Simulation summary

formula & symmetry & functional & remark & result \\
\hline
BaCuP$_2$O$_7$ & P$\bar{1}$ & r2SCAN+U & - & volume of the conventional unit cell 285.3 Å³; number of atoms in the cell 22 \\
VCrSi$_4$ & P4/mmm & r2SCAN meta-GGA & - & volume of the conventional unit cell 72.42 Å³; number of formula units Z 1; volume per atom 12.07 Å³ \\
W$_{13}$Mo$_3$S$_{31}$ & R3m & r2SCAN+rVV10 & - & volume of the conventional unit cell (hexagonal axes, 141 atoms) 2586 Å³ \\
TiRhAl6 & P4/mmm & r2SCAN meta-GGA & - & volume of the conventional unit cell (8 atoms) 119.3 Å³ \\
TiCo$_2$Al$_2$ & I4/mmm & r2SCAN meta-GGA & doubtful & volume of the conventional unit cell 134.1 Å³; number of formula units Z 2 \\
Y$_5$Zn & P4/mmm & GGA-PBEsol & - & volume of the conventional unit cell (Z = 1) 167.6 Å³; volume per atom 27.93 Å³ \\
Sn2S3Te & C2/m & rVV10 & doubtful: it relaxed to a cell whose proportions differ from the given one's by over 8% & volume of the conventional unit cell 627.6 Å³; number of formula units Z 4 \\
In2Bi2Se5 & P-3m1 & SCAN+rVV10 & - & volume of the conventional unit cell 244.6 Å³; number of atoms in the cell 9 \\
CuGaSe$_2$ (copper gallium diselenide) & I$\bar{4}$2m & OFR2 & - & volume of the conventional unit cell (16 atoms) 370.6 Å³ \\
zinc metasilicate ilmenite & - & r2SCAN meta-GGA & - & volume of the conventional unit cell (hexagonal axes) 270.5 Å³; number of atoms in the cell 30; volume per atom 9.018 Å³ \\
YCo$_4$B & P6/mmm & r2SCAN meta-GGA & - & volume of the conventional unit cell 147.8 Å³; number of atoms in the cell 12; volume per atom 12.32 Å³ \\
AlBAs$_2$ & P$\bar{4}$m2 & PBE+D4 & - & volume of the conventional unit cell 71.72 Å³; number of atoms in the cell 4; volume per atom 17.93 Å³ \\
Rb$_2$CuTaS$_4$ & Fddd & r2SCAN meta-GGA & - & volume of the conventional unit cell (Z = 8) 1828 Å³ \\
Ta$_2$AuAl & P4/mmm & HSE06 hybrid DFT & - & volume of the conventional unit cell (4 atoms) 67.14 Å³ \\
InPOS$_3$ & P1 & DFT-LDA & - & volume of the conventional unit cell (Z = 1) 126.8 Å³ \\
InGa2BP4 & Pm & r2SCAN meta-GGA & - & volume of the conventional unit cell (8 atoms) 153.6 Å³ \\
ZrTiN$_2$O & C2/m & SevenNet-0 (machine-learned potential) & - & volume of the conventional unit cell (Z = 4) 250.3 Å³ \\
Sn3GeO8 & C2/m & GGA-PBEsol & - & volume of the conventional unit cell 275.7 Å³; number of atoms in the cell 24 \\
MoReS2Se2 & P-6m2 & PBE+D3(BJ) & - & volume of the conventional unit cell (Z = 1) 111.8 Å³ \\
NaMoAs & R$\bar{3}$ & r2SCAN+rVV10 & - & volume of the conventional unit cell (hexagonal axes) 1138 Å³; number of atoms in the cell 54; volume per atom 21.08 Å³ \\
WAl & P4/mmm & r2SCAN meta-GGA & - & volume of the conventional unit cell 30.53 Å³; number of atoms in the cell 2 \\
thortveitite-type cadmium pyroarsenate & - & r2SCAN meta-GGA & - & volume of the conventional unit cell (22 atoms) 302.7 Å³ \\
SrTi$_2$SnO$_6$ & P4/mmm & SCAN & - & volume of the conventional unit cell (Z = 1) 119.4 Å³ \\
Sr$_2$PbO$_3$ & Imm2 & r2SCAN+rVV10 & - & volume of the conventional unit cell 206.6 Å³; number of atoms in the cell 12 \\